Computed values

- NbO5As in P4/n: evGW0 theoretical band gap 5.79 eV
- CoFe8Mn3 in R32, -1.5% uniaxial deformation along [1-100]: PBEsol theoretical band gap 0.00 eV